DFT results

[PET-OMat-S (machine-learned potential)] Mg2Cu (P6222): cell volume (18 atoms) = 324.3 Å³
[r2SCAN] AgAu14Al (P4/mmm): cell volume = 277.1 Å³, number of atoms in the cell = 16
[r2SCAN] Ta2NbMo3 (R-3m): cell volume (hexagonal axes, 18 atoms) = 312.2 Å³
[PBE] δ-titanium hydride: cell volume = 86.34 Å³, number of formula units Z = 4, volume per atom = 7.195 Å³
[PBEsol] Ba3ZrSn2O9 (P4/mmm): cell volume (Z = 1) = 215.0 Å³, volume per atom = 14.34 Å³
[LAK] Sr2Pd (I4/mmm): cell volume (6 atoms) = 219.3 Å³
[PBEsol] LiCu2N2 (I4/mmm): cell volume = 92.64 Å³, number of formula units Z = 2
[rSCAN] SrNbS3 (Pm-3m): cell volume = 112.6 Å³, number of atoms in the cell = 5, volume per atom = 22.53 Å³
[r2SCAN] Hf2IrPd (Fm-3m): cell volume = 283.2 Å³, number of formula units Z = 4, volume per atom = 17.70 Å³
[r2SCAN] CsCuIrS3 (P21/m): cell volume = 272.5 Å³, number of atoms in the cell = 12
[PBEsol] Nb3Ge2 (P4/mbm): cell volume (Z = 2) = 164.0 Å³
[r2SCAN] Sc5NbN6 (C2/m): cell volume (24 atoms) = 267.1 Å³, volume per atom = 11.13 Å³